DFT results

According to r²SCAN, CaCo2SiAs (I4mm, tetragonal) has a nearest-neighbour bond length d(Co–Si) of 2.25 Å, a nearest-neighbour bond length d(Co–As) of 2.32 Å and a nearest-neighbour bond length d(Ca–As) of 3.06 Å.
According to r²SCAN, Ce2Ni3Si5 (Ibam, orthorhombic) has a nearest-neighbour bond length d(Ni–Si) of 2.32 Å and a nearest-neighbour bond length d(Ce–Si) of 2.92 Å.
At the r²SCAN level, Ra2MgF6 (I4/mmm) shows a nearest-neighbour bond length d(Mg–F) of 1.92 Å and a nearest-neighbour bond length d(Ra–F) of 2.67 Å.
According to r²SCAN, Ti4C2BiSb (P-6m2, hexagonal) has a nearest-neighbour bond length d(Ti–C) of 2.15 Å, a nearest-neighbour bond length d(Ti–Sb) of 2.89 Å and a nearest-neighbour bond length d(Ti–Bi) of 3.02 Å.
According to r²SCAN+rVV10, Pb3Ge5Br16 (Cm) has a nearest-neighbour bond length d(Ge–Br) of 2.59 Å and a nearest-neighbour bond length d(Pb–Br) of 2.91 Å.
According to r²SCAN, Zr3IrPdAuZn3 (P-6, hexagonal) has a nearest-neighbour bond length d(Au–Zn) of 2.63 Å, a nearest-neighbour bond length d(Pd–Zn) of 2.65 Å, a nearest-neighbour bond length d(Ir–Zn) of 2.69 Å and a nearest-neighbour bond length d(Zr–Ir) of 2.74 Å.
At the r²SCAN level, LaCo5Ge3 (Cmcm) shows a nearest-neighbour bond length d(Co–Ge) of 2.29 Å, a nearest-neighbour spacing d(Co–Co) of 2.33 Å and a nearest-neighbour bond length d(La–Ge) of 3.13 Å.
At the r²SCAN level, Ba3Pt4Ga4 (Cmcm, orthorhombic) shows a nearest-neighbour bond length d(Pt–Ga) of 2.46 Å and a nearest-neighbour bond length d(Ba–Pt) of 3.28 Å.
At the r²SCAN level, Ca3Rh2Si4 (C2/m, monoclinic) shows a nearest-neighbour bond length d(Rh–Si) of 2.32 Å and a nearest-neighbour bond length d(Ca–Si) of 2.99 Å.
According to r²SCAN, RbBaCu2F8 (I-4) has a nearest-neighbour bond length d(Cu–F) of 1.78 Å, a nearest-neighbour bond length d(Ba–F) of 2.61 Å and a nearest-neighbour bond length d(Rb–F) of 2.85 Å.
At the r²SCAN level, La2NbIr3Ge4 (P-4m2, tetragonal) shows a nearest-neighbour bond length d(Ir–Ge) of 2.49 Å, a nearest-neighbour bond length d(Nb–Ge) of 2.63 Å and a nearest-neighbour bond length d(La–Ge) of 3.25 Å.
At the r²SCAN level, Sc2FeZn6 (C2/m, monoclinic) shows a nearest-neighbour bond length d(Fe–Zn) of 2.42 Å and a nearest-neighbour bond length d(Sc–Zn) of 2.86 Å.
According to r²SCAN, SrIn4 (Cmcm) has a nearest-neighbour spacing d(In–In) of 2.98 Å and a nearest-neighbour bond length d(Sr–In) of 3.42 Å.
At the r²SCAN level, G-phase Ta6Ni16Si7 shows a nearest-neighbour bond length d(Ni–Si) of 2.25 Å and a nearest-neighbour bond length d(Ta–Ni) of 2.67 Å.
According to r²SCAN, CaCuGe2O6 (C2/c, monoclinic) has a nearest-neighbour bond length d(Ge–O) of 1.74 Å, a nearest-neighbour bond length d(Cu–O) of 1.87 Å and a nearest-neighbour bond length d(Ca–O) of 2.28 Å.
According to r²SCAN, BaMoN3 (C2/m, monoclinic) has a nearest-neighbour spacing d(N–N) of 1.31 Å, a nearest-neighbour bond length d(Mo–N) of 1.76 Å and a nearest-neighbour bond length d(Ba–N) of 2.66 Å.
At the r²SCAN level, Mg2Pd2Pt3 (C2/m, monoclinic) shows a nearest-neighbour spacing d(Pt–Pt) of 2.70 Å, a nearest-neighbour bond length d(Mg–Pd) of 2.72 Å and a nearest-neighbour bond length d(Mg–Pt) of 2.73 Å.
At the r²SCAN level, LaHf2Co9 (R-3m) shows a nearest-neighbour spacing d(Co–Co) of 2.38 Å, a nearest-neighbour bond length d(Hf–Co) of 2.81 Å and a nearest-neighbour bond length d(La–Co) of 2.87 Å.
According to r²SCAN+rVV10, C8H8N2O2 (P-1) has a nearest-neighbour bond length d(H–N) of 1.02 Å, a nearest-neighbour bond length d(C–H) of 1.08 Å, a nearest-neighbour bond length d(C–O) of 1.26 Å, a nearest-neighbour bond length d(C–N) of 1.32 Å and a nearest-neighbour spacing d(C–C) of 1.38 Å.
At the r²SCAN level, CaGeO3 perovskite (Pnma) shows a nearest-neighbour bond length d(Ge–O) of 1.90 Å and a nearest-neighbour bond length d(Ca–O) of 2.32 Å.
According to r²SCAN, LiMnIn4S8 (Cm, monoclinic) has a nearest-neighbour bond length d(Mn–S) of 2.38 Å, a nearest-neighbour bond length d(Li–S) of 2.40 Å and a nearest-neighbour bond length d(In–S) of 2.47 Å.
According to r²SCAN, Mn6RuPt (P4/mmm, tetragonal) has a nearest-neighbour spacing d(Mn–Mn) of 2.70 Å, a nearest-neighbour bond length d(Mn–Pt) of 2.70 Å and a nearest-neighbour bond length d(Mn–Ru) of 2.70 Å.
At the r²SCAN+rVV10 level, Rb2LiDyBr6 (Fm-3m, cubic) shows a nearest-neighbour bond length d(Li–Br) of 2.67 Å, a nearest-neighbour bond length d(Dy–Br) of 2.76 Å and a nearest-neighbour bond length d(Rb–Br) of 3.84 Å.
According to r²SCAN, barium peroxide (C2/c, monoclinic) has a nearest-neighbour spacing d(O–O) of 1.46 Å and a nearest-neighbour bond length d(Ba–O) of 2.57 Å.